Crystal & Space group & Case & Theory & Remark & Result \\
\hline
Au₄AgTa & P4/mmm, #123 & - & DFT-r2SCAN & - & 5d-projected local density of states at the Fermi level per eV per tantalum atom 1.07; 4d-projected local density of states at the Fermi level per eV per silver atom 0.040; 5d-projected local density of states at the Fermi level per eV per gold atom 0.11 \\
MoEuSr₂O₆ & P2₁/c, #14 & - & DFT-r2SCAN & - & bulk-to-shear modulus ratio 2.26; P-wave velocity VP 5.83 km s⁻¹; shear-wave speed cs 3.08 km s⁻¹; average elastic wave velocity vm 3.44 km s⁻¹; Debye temperature θD 421 K; minimum lattice thermal conductivity κ_min 1.1 W m⁻¹ K⁻¹ \\
AlGaBAs₃ & Cm, #8 & - & DFT (LDA) & doubtful: it includes the strain energy of another functional's geometry & ΔEf -0.17 eV per atom \\
Co2Se3 & - & (0001) film, about 10 Å thick, with Cr for the outermost Co & DFT-r2SCAN & doubtful: the cells may differ in a second way, such as a distortion that only some of them made, so their differences needn't come from the stated change & electronic DOS in a window of about ±0.2 eV centered on the Fermi energy 0.340 states/eV per atom \\
TiAgF₅ & C2/c, #15 & - & DFT-r2SCAN & - & C44 0.4 GPa; C55 22.7 GPa; C66 3.1 GPa; C15 -6.5 GPa; C25 15.8 GPa; C35 -10.8 GPa \\
LiNbO3-type lithium tantalate & - & Nᵢ center & DFT-HSE06 & - & ZPL position for electron capture by a center of charge +3 3.05 eV; average vibrational quantum for electron capture by a centre of charge +3 102 meV; classical energy barrier to non-radiative electron capture by the defect in charge state +3 0.31 eV; peak photon energy emitted if electron capture by the +3 charge state is radiative 1.43 eV \\
K2LiVO4 & C2/m & - & DFT-r2SCAN & - & single-axis rms displacement u_rms (K, 0 K) 0.063 angstrom; single-axis rms displacement u_rms (Li, 0 K) 0.082 angstrom; single-axis rms displacement u_rms (V, 0 K) 0.041 angstrom; single-axis rms displacement u_rms (O, 0 K) 0.069 angstrom \\
In₃Ti & I4/mmm, #139 & - & DFT-r2SCAN & - & ΔEf -0.13 eV per atom \\
PuHgAgO₅ & C2/c, #15 & - & DFT-r2SCAN & - & magnetic moment 0.00 μB per atom \\
Ag₃Pt₅ & Amm2, #38 & - & DFT-r2SCAN & - & volume per atom 15.9 Å3/atom \\
Sn₂CdNa₆ & C2/m, #12 & -3% equibiaxial strain in (100) & DFT-r2SCAN & doubtful: two programs disagree under PBEsol & d_max from Na to its first coordination shell 3.864 angstrom \\
orthorhombic zinc monoantimonide (010) on top of tetragonal copper gallium diselenide (101) & - & - & r²SCAN+rVV10 with HSE06 band edges & - & valence band offset Ev(ZnSb) − Ev(CuGaSe₂) 0.46 eV \\
Au₂Ca₃SrSb₂ & P-4m2, #115 & - & DFT-PBEsol & doubtful: the gap is so narrow that the bands may be inverted & orientationally averaged effective hole mass (harmonic average) 0.076 mₑ \\
film of rhombohedral thallium bismuth sulfide (10-14) on cubic lead sulfide (110), fit 4 & - & - & r²SCAN+rVV10 & - & work of separation (WoS) 0.504 J m-2; shortest nearest-neighbour distance across the interface 2.80 angstrom; interface dipole potential step ΔV 0.0718 eV \\
BaGeP₂ & I-42d, #122 & - & HSE06+D3 & - & magnetic moment 0.00 μB per atom \\
Ca2AuGa & P21/m & - & DFT-r2SCAN & - & unscreened plasma energy of the conduction electrons 3.86 eV; smallest principal Drude plasma energy ħω_p 2.34 eV; energy of the lowest plasmon mode 11.13 eV; −ε′/ε″ (633 nm) 0.97; solar absorptance αs (opaque) 33 %; fraction of daylight transmitted by a 10-nm-thick film 45 % \\